When BeZnTeS in Cm, no. 8 is calculated with BEEF-vdW, the unit cell volume (16 atoms) is 347.1 Å³.
We ran MACE-MPA-0 (machine-learned potential) on Al3PAs2 in Imm2, no. 44 and found that its unit cell volume (12 atoms) is 269.1 Å³.
We ran HSE12 on Pt2CoAl in P4/mmm, no. 123 and found that its conventional cell volume (Z = 1) is 55.93 Å³.
When Ba2YLuO5 in P1, no. 1 is calculated with DFT (r2SCAN), the unit cell volume (18 atoms) is 327.2 Å³.
We ran DFT (r2SCAN) on Cs2Cd5S6 in Pm and found that its unit-cell volume (13 atoms) is 375.6 Å³.
We ran DFT (PBEsol) on PbAg2GeO4 in I222, no. 23 and found that its cell volume V is 232.4 Å³, its number of atoms in the cell is 16 and its volume per atom is 14.52 Å³.
When palladium diselenide in P6_3/mmc, no. 194 is calculated with rVV10, the conventional cell volume is 131.3 Å³ and the number of atoms in the cell is 6.
We ran PBE+D3(BJ) on lutetium trifluoride in P-3m1, no. 164 and found that its volume of the conventional unit cell (Z = 1) is 56.88 Å³.
We ran DFT (PBEsol) on CaTiN2 in P3m1, no. 156 and found that its conventional cell volume (Z = 1) is 49.76 Å³.
When PdPtTe3 in R-3m, no. 166 is calculated with DFT (r2SCAN), the unit cell volume (hexagonal axes) is 735.6 Å³, the number of atoms in the cell is 30 and the volume per atom is 24.52 Å³.
When Sr4PtBO3N in P4/nmm, no. 129 is calculated with r2SCAN+rVV10, the volume of the conventional unit cell (20 atoms) is 325.0 Å³ and the volume per atom is 16.25 Å³.
When hcp tantalum metal in P6_3/mmc, no. 194 is calculated with DFT (r2SCAN), the unit cell volume is 36.99 Å³ and the number of atoms in the cell is 2.
When SnAs2Te4 in R-3m, no. 166 is calculated with r2SCAN+rVV10, the cell volume V (hexagonal axes) is 610.9 Å³ and the number of atoms in the cell is 21.
We ran MACE-MPA-0 (machine-learned potential) on titanium monosilicide in Cmmm, no. 65 and found that its volume of the conventional unit cell is 57.73 Å³ and its number of formula units Z is 2.
When EuNb2O6 in P4/mmm, no. 123 is calculated with MACE-MPA-0 (machine-learned potential), the unit-cell volume is 128.4 Å³ and the number of formula units Z is 1.
When Sr2Au3Ga5 in Ibam, no. 72 is calculated with DFT (r2SCAN), the volume of the conventional unit cell is 846.0 Å³ and the number of atoms in the cell is 40.
We ran DFT (LDA) on ordered InP0.25As0.75 in Pmm2, no. 25 and found that its conventional cell volume (8 atoms) is 212.6 Å³ and its volume per atom is 26.58 Å³.
We ran DFT (r2SCAN) on Ti2TaH2 in I4/mmm, no. 139 and found that its cell volume V is 115.3 Å³ and its number of atoms in the cell is 10.
When germanium diselenide in I-42d, no. 122 is calculated with DFT (r2SCAN), the volume of the unit cell (Z = 4) is 337.6 Å³ and the volume per atom is 28.13 Å³.
When Mn3Sn2Sb in Cmcm, no. 63 is calculated with DFT (r2SCAN), the volume of the conventional unit cell (Z = 4) is 501.8 Å³.
We ran MACE-MPA-0 (machine-learned potential) on HfMn in P-6m2, no. 187 (remark: doubtful: it relaxed to a cell whose proportions differ from the given one's by over 8%) and found that its cell volume V is 33.01 Å³, its number of formula units Z is 1 and its volume per atom is 16.50 Å³.
When Th3P4-type U3Sb4 is calculated with r2SCAN+rVV10, the cell volume (Z = 4) is 780.4 Å³.
We ran r2SCAN+U on KGe2V3O9 in P6_3/mmc, no. 194 and found that its volume of the conventional unit cell (Z = 2) is 409.5 Å³.
When Co2TiSi4O12 in P-1 is calculated with r2SCAN+U+rVV10, the unit cell volume (Z = 1) is 225.0 Å³ and the volume per atom is 11.84 Å³.
When strontium tungstate in I4_1/amd, no. 141 is calculated with DFT (PBEsol), the cell volume V (24 atoms) is 403.3 Å³ and the volume per atom is 16.80 Å³.
When LiAl2SbSe2 in I-4m2 is calculated with r2SCAN+rVV10, the volume of the conventional unit cell is 298.8 Å³, the number of formula units Z is 2 and the volume per atom is 24.90 Å³.
When Hf3GeO8 in I-42m, no. 121 is calculated with DFT (r2SCAN), the volume of the unit cell (Z = 2) is 258.7 Å³ and the volume per atom is 10.78 Å³.
When Cd5Se4Te in R-3m, no. 166 is calculated with DFT (PBEsol), the conventional cell volume (hexagonal axes) is 695.9 Å³, the number of formula units Z is 3 and the volume per atom is 23.20 Å³.
When ZrHfO4 in I4_1/a, no. 88 is calculated with PET-OMat-S (machine-learned potential), the unit cell volume is 273.6 Å³ and the number of formula units Z is 4.
We ran r2SCAN+U on Cs2TlCoF6 in Immm, no. 71 and found that its unit cell volume (20 atoms) is 384.8 Å³ and its volume per atom is 19.24 Å³.
When Ga5Al2As3Sb4 in R3m, no. 160 is calculated with DFT (r2SCAN), the unit cell volume (hexagonal axes) is 1111 Å³ and the number of formula units Z is 3.
When titanium dibromide in P6_3/mmc, no. 194 is calculated with optB86b-vdW, the cell volume is 135.5 Å³, the number of formula units Z is 2 and the volume per atom is 22.59 Å³.